At the hybrid DFT (HSE06) level, Cd₃Zn₂S₂Te₃ (R3m) shows a unit-cell volume (hexagonal axes, 30 atoms) of 863.2 Å³. According to WC, cadmium zinc sulfide (CdZnS₂) (R3m) has a conventional cell volume (hexagonal axes) of 262.6 Å³ and a number of formula units Z of 3. According to PET-OMat-S (machine-learned potential), Ni₃Au₄ intermetallic (I4/mmm) has a volume of the unit cell (14 atoms) of 207.6 Å³. At the DFT (r2SCAN) level, CoSc6AlO12 (R-3) shows a unit-cell volume (hexagonal axes) of 658.8 Å³ and a number of atoms in the cell of 60. At the PET-OMAD-S (machine-learned potential) level, tantalum niobium carbide (Ta₅NbC₆) (P-62m) shows a conventional cell volume of 143.6 Å³ and a number of atoms in the cell of 12. At the DFT (PBEsol) level, lanthanum manganese silicide (LaMn₂Si₂) (I4/mmm) shows a unit cell volume of 165.3 Å³ and a number of atoms in the cell of 10. At the DFT (r2SCAN) level, cadmium magnesium oxide (Cd₃Mg₄O₇) (Imm2) shows a unit-cell volume of 380.7 Å³ and a number of formula units Z of 2. According to DFT (r2SCAN), Rb₂SeBr₄I₂ (C2/m) has a unit cell volume of 660.4 Å³ and a number of formula units Z of 2. At the rVV10 level, Sn3Se2Te4 (P-3m1) shows a volume of the unit cell (Z = 1) of 273.9 Å³. At the HSEsol level, silver bismuth tin selenide (AgBiSnSe₃) (P3m1) shows a unit cell volume of 297.8 Å³ and a number of formula units Z of 2. At the r²SCAN+D4 level, Ga₂NP (P-6m2) shows a unit cell volume (4 atoms) of 70.11 Å³. At the DFT (r2SCAN) level, Li₂BeSiTe₄ (Pc) shows a volume of the unit cell of 443.0 Å³, a number of formula units Z of 2 and a volume per atom of 27.69 Å³. At the DFT (r2SCAN) level, CsTlRuBr6 (P4/nmm) shows a unit cell volume (Z = 2) of 580.0 Å³ and a volume per atom of 32.22 Å³. According to DFT (PBE), Mn₃Zn₂In intermetallic (P4/mmm) has a unit cell volume (Z = 1) of 89.15 Å³. At the rigid-ion Morse (force field) level, titanium tin oxide (TiSnO₄) (R-3m) (remark: doubtful: it relaxed to a cell whose proportions differ from the given one's by over 8%) shows a unit cell volume (hexagonal axes, Z = 3) of 187.8 Å³. At the DFT (PBEsol) level, Y₄PS₃ (Pm-3m) shows a volume of the conventional unit cell of 165.5 Å³, a number of formula units Z of 1 and a volume per atom of 20.68 Å³. According to PET-MAD-S 1.6 (machine-learned potential), KLaNb2O6 (P4/mmm) has a unit cell volume of 131.4 Å³ and a number of formula units Z of 1. According to PET-OMAD-S (machine-learned potential), cesium lithium telluride (CsLiTe) (P4/nmm) has a unit cell volume of 202.6 Å³, a number of atoms in the cell of 6 and a volume per atom of 33.77 Å³. At the SevenNet-l3i5 (machine-learned potential) level, Cd₄Si₃GeP₄As₄ (P1) shows a unit cell volume of 378.6 Å³ and a number of atoms in the cell of 16. According to DFT (r2SCAN), AgAu3C4N4S4 (Pm) has a volume of the unit cell of 310.6 Å³ and a number of formula units Z of 1. At the DFT (r2SCAN) level, Mg(OH)F (Pnma) shows a cell volume V (16 atoms) of 142.6 Å³. At the WC level, B3 magnesium selenide shows a volume of the unit cell of 213.8 Å³, a number of atoms in the cell of 8 and a volume per atom of 26.73 Å³. At the DFT (PBEsol) level, VB (I41/amd) shows a unit cell volume of 141.8 Å³ and a number of atoms in the cell of 16. According to r²SCAN+U, RbVMo2O8 (P-3m1) has a unit cell volume (12 atoms) of 210.5 Å³.